Simulation summary

At the DFT-r2SCAN level, K2Tl(HF2)F4 (P-1) shows a density-of-states mass of conduction electrons of 0.91 m₀, a conduction-band effective DOS at 300 K of 2.2e+19 cm^-3, a hole effective mass of 5.6 m₀, a mdh* of 6.6 m₀, a Nv at 300 K of 4.2e+20 cm^-3 and a ΔE(VB1–VB2) of 0.06 eV. At the DFT-r2SCAN level, yttrium aluminum sulfide (Y₉Al₅S₂₁) (R3) shows a density-of-states mass of conduction electrons of 2.5 m₀, a conduction-band effective DOS at 300 K of 1e+20 cm^-3, an energy difference between the first and second conduction bands of 0.02 eV, a hole effective mass of 1.3 m₀, a mdh* of 1.8 m₀ and a Nv at 300 K of 6.1e+19 cm^-3. According to r²SCAN+U, LiCoPO4 (Pnma) has a density-of-states mass of conduction electrons of 15 m₀, a conduction-band effective DOS at 300 K of 1.5e+21 cm^-3, an energy offset of the next same-spin conduction band of 0.00 eV, a hole effective mass of 3.8 m₀, a mdh* of 4.5 m₀ and a Nv at 300 K of 2.4e+20 cm^-3. According to DFT-r2SCAN, K2TeF7 (C2/c) has a density-of-states mass of conduction electrons of 9.9 m₀, a conduction-band effective DOS at 300 K of 7.8e+20 cm^-3, an energy offset of the next same-spin conduction band of 4.35 eV, a hole effective mass of 13 m₀, a mdh* of 17 m₀ and a Nv at 300 K of 1.8e+21 cm^-3.